At the HSE06 level, Al2CNOSc [#166] shows a calculated least direct gap of 1.91 eV and a calculated band gap with spin-orbit coupling of 1.09 eV. According to HSE06, Ba2F8Hf [#62] has a calculated least direct gap of 9.25 eV, a calculated band gap with spin-orbit coupling of 9.22 eV and a calculated least direct gap with spin-orbit coupling of 9.22 eV. According to HSE06, CCs2F2O3Pb2Po [#156] has a calculated least direct gap of 1.59 eV. According to r2SCANh, Li2Ti4O9 [P-3c1] has a calculated least direct gap of 4.43 eV, a density of 3.88 g/cm³ and an energy above competing phases of 7 meV/atom. According to HSE06, YbCl2 [Pbca] has a calculated least direct gap of 3.53 eV, a calculated band gap with spin-orbit coupling of 2.91 eV and a calculated least direct gap with spin-orbit coupling of 2.91 eV. At the HSE06 level, CuFeF5 [P-1] shows a calculated least direct gap of 5.08 eV. At the HSE06 level, GeO12Te3Tl2 [#166] shows a calculated least direct gap of 3.11 eV, a calculated band gap with spin-orbit coupling of 2.69 eV and a calculated least direct gap with spin-orbit coupling of 3.12 eV. At the HSE06 level, CeI6Mg [#162] shows a calculated least direct gap of 1.60 eV, a calculated band gap with spin-orbit coupling of 1.41 eV and a calculated least direct gap with spin-orbit coupling of 1.41 eV. At the HSE06 level, Cl2N2Pb [#12] shows a calculated least direct gap of 4.65 eV, a calculated band gap with spin-orbit coupling of 3.49 eV and a calculated least direct gap with spin-orbit coupling of 4.15 eV. According to HSE06, Fe3IrO6 [Ia-3] has a calculated least direct gap of 2.02 eV. According to HSE06, CrO3Pm [#62] (remark: 4f levels left out) has a calculated least direct gap of 4.49 eV. According to HSE06, YbBO3 [R-3c] has a calculated least direct gap of 4.59 eV. At the r2SCAN+U+rVV10 level, Fe2I8Pb [#12] shows a calculated least direct gap of 1.39 eV and a calculated band gap with spin-orbit coupling of 1.24 eV. According to HSE06, AgAsMoS [#160] has a calculated least direct gap of 1.58 eV. According to HSE06, Mg2N2Sr [#164] has a calculated least direct gap of 2.91 eV. At the HSE06+D3 level, Cs2Pt [P-3m1] shows a calculated least direct gap of 2.24 eV, a density of 6.34 g/cm³ and an energy above competing phases of 144 meV/atom. At the HSE06 level, O7V3 [#59] shows a calculated least direct gap of 2.43 eV. At the HSE06 level, CoO6Ru2 [#65] shows a calculated least direct gap of 0.94 eV. According to HSE06, CaCuLaSeTe2 [#63] has a calculated least direct gap of 1.60 eV, a calculated band gap with spin-orbit coupling of 1.06 eV and a calculated least direct gap with spin-orbit coupling of 1.46 eV. At the r2SCAN level, Cd4OS3 [#31] shows a calculated least direct gap of 1.14 eV. According to HSE06, MgO6P2 [#15] has a calculated least direct gap of 7.88 eV and a calculated band gap with spin-orbit coupling of 7.74 eV. At the r2SCAN+rVV10 level, CoCs2S2 [#72] shows a calculated least direct gap of 1.49 eV. According to HSE06, Br8Co2KPb [#148] has a calculated least direct gap of 0.24 eV. According to r2SCAN+U, AuFeO3 [#12] has a calculated least direct gap of 0.90 eV and a calculated band gap with spin-orbit coupling of 0.90 eV. At the HSE06 level, cubic antiperovskite GeOSr3 [#221] shows a calculated least direct gap of 0.24 eV, a calculated band gap with spin-orbit coupling of 0.18 eV and a calculated least direct gap with spin-orbit coupling of 0.18 eV. At the GW (G0W0 from r2SCAN) level, F2O3Te2 [#2] shows a calculated least direct gap of 5.54 eV, a quasiparticle weight at valence top of 0.78, a quasiparticle weight at conduction bottom of 0.82, a calculated band gap with spin-orbit coupling of 5.27 eV and a calculated least direct gap with spin-orbit coupling of 5.47 eV. At the HSE06 level, AsKLi2 [#59] shows a calculated least direct gap of 1.38 eV. According to HSE06, Cl7CsK2Sn2 [#44] has a calculated least direct gap of 2.84 eV, a calculated band gap with spin-orbit coupling of 2.73 eV and a calculated least direct gap with spin-orbit coupling of 2.73 eV. At the HSE06 level, TiSbO4 [P-1] shows a calculated least direct gap of 2.52 eV and a calculated band gap with spin-orbit coupling of 2.51 eV. According to HSE06, BiNaO2 [#15] has a calculated least direct gap of 2.19 eV, a calculated band gap with spin-orbit coupling of 2.21 eV, a density of 6.92 g/cm³ and an energy above competing phases of -5 meV/atom. At the HSE06 level, Bi2CaO6Pb [#146] shows a calculated least direct gap of 3.51 eV, a calculated band gap with spin-orbit coupling of 3.25 eV and a calculated least direct gap with spin-orbit coupling of 3.32 eV. According to HSE06 with spin-orbit coupling, cubic F2Sr (on the r2SCAN structure) has a calculated least direct gap of 9.09 eV.